Simulation summary

[r2SCAN meta-GGA] barium zinc platinum oxide Ba3ZnPtO6 (#167): isochoric heat capacity (50 K) = 62 J/(mol K), isochoric heat capacity (100 K) = 129 J/(mol K), isochoric heat capacity (200 K) = 200 J/(mol K), isochoric heat capacity (298 K) = 232 J/(mol K), isochoric heat capacity (600 K) = 262 J/(mol K), isochoric heat capacity (1000 K) = 270 J/(mol K)
[r2SCAN meta-GGA] V3Ru4Ge (Pmmm): energy above hull = 39 meV/atom, cohesive energy = 5.72 eV/atom, states at Fermi level = 0.86 per eV per atom, unenhanced Sommerfeld coefficient = 16.16 mJ/(mol K²), density = 9.75 g/cm³
[r2SCAN+U] nickel arsenate (Ni3(AsO4)2) (#2): isochoric heat capacity (50 K) = 30 J/(mol K), isochoric heat capacity (100 K) = 96 J/(mol K), isochoric heat capacity (200 K) = 187 J/(mol K), isochoric heat capacity (298 K) = 237 J/(mol K), isochoric heat capacity (600 K) = 295 J/(mol K), isochoric heat capacity (1000 K) = 313 J/(mol K); vs experiment: Ni3(AsO4)2 (phase not stated): heat capacity 265.4 J/(mol K) (298.15 K)
[PBEsol+DMFT] Y-Co-In compound YCo2In (#51): electronic heat capacity coefficient γ = 35.852 mJ/(mol K²)
[r2SCAN+rVV10] thallium lutetium selenide TlLuSe2 (#166): isochoric heat capacity (50 K) = 52.8 J/(mol K), isochoric heat capacity (100 K) = 81.2 J/(mol K), isochoric heat capacity (200 K) = 94.4 J/(mol K), isochoric heat capacity (298 K) = 97.2 J/(mol K), isochoric heat capacity (600 K) = 99.2 J/(mol K), isochoric heat capacity (1000 K) = 99.6 J/(mol K)
[r2SCAN meta-GGA] HfAu2 (I4/mmm): energy above hull = 0.0 meV/atom, cohesive energy = 5.00 eV/atom, states at Fermi level = 0.37 per eV per atom, unenhanced Sommerfeld coefficient = 2.58 mJ/(mol K²), density = 17.27 g/cm³, formation energy with spin-orbit coupling = -0.631 eV/atom
[PBEsol+DMFT] Pd2Ni3GeSi3 (Amm2), (010) surface, 16.1 Å film: electronic heat capacity coefficient γ = 10.314 mJ/(mol K²)
[r2SCAN meta-GGA] Mo-Ni compound Mo3Ni (#65): energy above hull = 86 meV/atom, cohesive energy = 5.32 eV/atom, states at Fermi level = 0.84 per eV per atom, unenhanced Sommerfeld coefficient = 7.92 mJ/(mol K²), density = 10.02 g/cm³
[r2SCAN meta-GGA] Ca-Au-Ga compound Ca4AuGa (#15): energy above hull = 52 meV/atom, cohesive energy = 2.91 eV/atom, states at Fermi level = 0.76 per eV per atom, unenhanced Sommerfeld coefficient = 10.74 mJ/(mol K²), density = 3.82 g/cm³, formation energy with spin-orbit coupling = -0.482 eV/atom
[PBEsol+DMFT] W-Ir-Co compound W2Ir3Co3 (#187), under biaxial strain of -1.5% in the (11-20) plane: electronic heat capacity coefficient γ = 22.976 mJ/(mol K²)
[r2SCAN meta-GGA] copper magnesium manganese sulfide Cu2MgMnS4 (#121): vibrational entropy (50 K) = 27.2 J/(mol K), vibrational entropy (100 K) = 79.2 J/(mol K), vibrational entropy (200 K) = 172.0 J/(mol K), vibrational entropy (298 K) = 240.8 J/(mol K), vibrational entropy (600 K) = 372.8 J/(mol K), vibrational entropy (1000 K) = 472.8 J/(mol K)
[r2SCAN meta-GGA] La-Au-Al-Sn compound La3AuAl3Sn2 (#189): energy above hull = 113 meV/atom, cohesive energy = 4.31 eV/atom, states at Fermi level = 0.48 per eV per atom, unenhanced Sommerfeld coefficient = 10.17 mJ/(mol K²), density = 6.74 g/cm³, formation energy with spin-orbit coupling = -0.707 eV/atom
[r2SCAN meta-GGA] Ni13In9 with Zn on 3 of 13 Ni sites and Pb on 2 of 9 In sites (remark: it fails the test of stability): volume change on forming from the elements = -13.46 %, heat of formation = -0.0760 eV/atom, energy above competing phases = 0.1347 eV/atom
[r2SCAN+U] NiVO4 (C2/m): energy above hull = 125 meV/atom, states at Fermi level = 0.17 per eV per atom, unenhanced Sommerfeld coefficient = 2.40 mJ/(mol K²), density = 4.32 g/cm³
[r2SCAN meta-GGA] zinc beryllium sulfide ZnBe2S3 (#43): isochoric heat capacity (50 K) = 15.6 J/(mol K), isochoric heat capacity (100 K) = 46.2 J/(mol K), isochoric heat capacity (200 K) = 94.2 J/(mol K), isochoric heat capacity (298 K) = 118.2 J/(mol K), isochoric heat capacity (600 K) = 140.4 J/(mol K), isochoric heat capacity (1000 K) = 146.4 J/(mol K)
[PBEsol+DMFT] nickel silicide Ni7Si (#225): electronic heat capacity coefficient γ = 65.856 mJ/(mol K²)
[PBEsol+DMFT] manganese cobalt silicide Mn2CoSi3 (#65) (remark: not the ground state): electronic heat capacity coefficient γ = 42.786 mJ/(mol K²)
[r2SCAN meta-GGA] Pr-Cu-Sn compound PrCuSn (#194) (remark: 4f levels left out): energy above hull = 0.0 meV/atom, states at Fermi level = 0.25 per eV per atom, unenhanced Sommerfeld coefficient = 1.74 mJ/(mol K²), density = 7.40 g/cm³, formation energy with spin-orbit coupling = -0.638 eV/atom
[r2SCAN+rVV10] La-Zr-Bi compound LaZrBi3 (#57): energy above hull = 49 meV/atom, cohesive energy = 4.30 eV/atom, states at Fermi level = 0.41 per eV per atom, unenhanced Sommerfeld coefficient = 4.80 mJ/(mol K²), density = 9.39 g/cm³, formation energy with spin-orbit coupling = -0.716 eV/atom
[r2SCAN meta-GGA] HoBi2O4Cl (P4/mmm): isochoric heat capacity (50 K) = 47.2 J/(mol K), isochoric heat capacity (100 K) = 93.6 J/(mol K), isochoric heat capacity (200 K) = 145.6 J/(mol K), isochoric heat capacity (298 K) = 169.6 J/(mol K), isochoric heat capacity (600 K) = 191.2 J/(mol K), isochoric heat capacity (1000 K) = 196.0 J/(mol K)
[r2SCAN meta-GGA] Cd4Al6O12Te (#217): isochoric heat capacity (50 K) = 90 J/(mol K), isochoric heat capacity (100 K) = 191 J/(mol K), isochoric heat capacity (200 K) = 324 J/(mol K), isochoric heat capacity (298 K) = 409 J/(mol K), isochoric heat capacity (600 K) = 518 J/(mol K), isochoric heat capacity (1000 K) = 552 J/(mol K)
[r2SCAN+U+rVV10] cobalt(II) bromide (CoBr2) (#164): isochoric heat capacity (50 K) = 29.4 J/(mol K), isochoric heat capacity (100 K) = 55.5 J/(mol K), isochoric heat capacity (200 K) = 69.0 J/(mol K), isochoric heat capacity (298 K) = 72.0 J/(mol K), isochoric heat capacity (600 K) = 74.1 J/(mol K), isochoric heat capacity (1000 K) = 74.7 J/(mol K); vs experiment: heat capacity 79.5 J/(mol K) (298 K)
[PBEsol+DMFT at 600 K with a fixed double counting] zirconium titanium nitride ZrTi5N6 (#12): magnetic ions' share of the states at the poorer edge of the gap by DMFT, taken as 0 if there is no gap or a wide band sets it = 0.00 %, electronic heat capacity coefficient by DMFT = 13.4 mJ/(mol K²)
[r2SCAN meta-GGA] manganese cobalt aluminum silicide MnCoAlSi (#47): energy above hull = 105 meV/atom, cohesive energy = 4.40 eV/atom, states at Fermi level = 0.34 per eV per atom, unenhanced Sommerfeld coefficient = 3.20 mJ/(mol K²), density = 6.31 g/cm³